B2 NiSi (Pm-3m) by DFT (PBE) -> cell volume 22.87 Å³, number of formula units Z 1
Ga3AsP2 (Imm2) by r2SCAN meta-GGA -> cell volume (12 atoms) 252.5 Å³
tetragonal Ti3Pd4 (I4/mmm, no. 139) by PET-OMat-S (machine-learned potential) -> cell volume 221.7 Å³, number of atoms in the cell 14
GeCSi6 (Pm) by revPBE -> cell volume 145.5 Å³, number of formula units Z 1
hexagonal AlB7N8 (P-6m2, no. 187) by PET-OMAD-S+D3(BJ) (machine-learned potential) -> cell volume (16 atoms) 157.7 Å³
tetragonal MgBeTe2 (P-4m2, no. 115) by r2SCAN+rVV10 -> cell volume (Z = 1) 110.4 Å³
rhombohedral Hf3TiS8 (R-3m, no. 166) by BEEF-vdW -> cell volume (hexagonal axes, 36 atoms) 855.8 Å³, volume per atom 23.77 Å³
TiRuSi (Pnma) by r2SCAN meta-GGA -> cell volume (12 atoms) 173.1 Å³
cubic Ag4NBr (P-43m, no. 215) by revPBE -> cell volume 160.9 Å³, number of formula units Z 1, volume per atom 26.81 Å³
hexagonal MgS2 (P63/mmc, no. 194) by rSCAN -> cell volume 121.8 Å³, number of atoms in the cell 6, volume per atom 20.29 Å³
monoclinic Ru3As4Te2 (P21/c, no. 14) by r2SCAN+rVV10 -> cell volume (18 atoms) 336.4 Å³, volume per atom 18.69 Å³
GdTaB4 (P6/mmm) by r2SCAN meta-GGA -> cell volume 62.76 Å³, number of formula units Z 1
Sc3CuAl2 (P4/mmm) by r2SCAN+rVV10 -> cell volume (6 atoms) 110.7 Å³, volume per atom 18.45 Å³
monoclinic K2Dy(CO3)(PO4) (P21/m, no. 11) by r2SCAN meta-GGA -> cell volume (Z = 2) 398.4 Å³
orthorhombic Ca5Ga2As6 (Pbam, no. 55) by r2SCAN meta-GGA -> cell volume (26 atoms) 620.4 Å³
Ba8As2P3 (Cmmm) by r2SCAN+rVV10 -> cell volume 958.4 Å³, number of atoms in the cell 26, volume per atom 36.86 Å³
trigonal LaYAl2O6 (P-3m1, no. 164) by MACE-MPA-0 (machine-learned potential) -> cell volume (10 atoms) 128.7 Å³
C10H9Cl2NO3 (P-1) by r2SCAN+rVV10 -> cell volume 517.5 Å³, number of formula units Z 2
Ti2Ge (P63/mmc) by r2SCAN+rVV10 -> cell volume 92.94 Å³, number of atoms in the cell 6
tetragonal CaCdO2 (P4/mmm, no. 123) by DFT (PBEsol) -> cell volume 56.92 Å³, number of atoms in the cell 4
cubic HfAg2In (Fm-3m, no. 225) by SCAN -> cell volume (16 atoms) 297.8 Å³
tetragonal PdSb2O6 (P42/mnm, no. 136) by r2SCAN meta-GGA -> cell volume (Z = 2) 215.1 Å³
Ta3Nb3Pt2 (Pmm2) by MACE-MPA-0 (machine-learned potential) -> cell volume 138.7 Å³, number of formula units Z 1
hexagonal strontia (P63/mmc, no. 194) by r2SCAN meta-GGA -> cell volume 81.24 Å³, number of formula units Z 2, volume per atom 20.31 Å³
filled skutterudite BaPt4Ge12 by r2SCAN meta-GGA -> cell volume 662.3 Å³, number of formula units Z 2, volume per atom 19.48 Å³
tetragonal LiAgGa2 (P4/mmm, no. 123) by r2SCAN+rVV10 -> cell volume (Z = 1) 62.60 Å³, volume per atom 15.65 Å³
monoclinic Ag2ThI8 (C2/m, no. 12) by r2SCAN+rVV10 -> cell volume (Z = 2) 938.5 Å³
antiperovskite Fe3NiN by DFT-LDA (remark: doubtful) -> cell volume (Z = 1) 48.24 Å³
perovskite yttrium scandate by r2SCAN meta-GGA -> cell volume (20 atoms) 245.0 Å³
trigonal InAlN2 (P3m1, no. 156) by DFT (PBE) -> cell volume 53.49 Å³, number of atoms in the cell 4
tetragonal Sc2Co (I4/mcm, no. 140) by HSEsol -> cell volume 226.8 Å³, number of formula units Z 4
galena (lead sulphide) (Fm-3m, no. 225) by AM05 -> cell volume 206.7 Å³, number of atoms in the cell 8